Task: estimate the DFT-PBEsol result for KNb2O5 (I41/amd) (wavelength: 633, thickness: 10).
Answer: colour coordinate a* 29, CIELAB b* -11, CIE 1976 a,b chroma 31, fraction of incident solar radiation absorbed by a flat surface 60 %, T_vis (daylight, 10 nm thick film) 95 % and spectral bandwidth of optical hyperbolicity 0.39 eV

Q: What does r²SCAN+rVV10 give for Sc2HfSe4 (P2/c) (wavelength: 633, thickness: 200)?
A: The colour coordinate a* is -8, the CIELAB b* is -8, the CIE 1976 a,b chroma is 11, the fraction of incident solar radiation absorbed by a flat surface is 60 %, the T_vis (daylight, 200 nm thick film) is 3 % and the spectral bandwidth of optical hyperbolicity is 0.00 eV.

Q: What does DFT-PBEsol give for MgCuGe (P4/nmm) (wavelength: 300, thickness: 10)?
A: The colour coordinate a* is 6, the CIELAB b* is -19, the CIE 1976 a,b chroma is 20, the fraction of incident solar radiation absorbed by a flat surface is 40 %, the T_vis (daylight, 10 nm thick film) is 38 % and the spectral bandwidth of optical hyperbolicity is 0.00 eV.

Task: estimate the DFT (r2SCAN) result for Na2Ca5O5 (I4/mmm) (wavelength: 633, thickness: 10).
Answer: colour coordinate a* 16, CIELAB b* -37, CIE 1976 a,b chroma 41, fraction of incident solar radiation absorbed by a flat surface 55 %, T_vis (daylight, 10 nm thick film) 83 % and spectral bandwidth of optical hyperbolicity 1.33 eV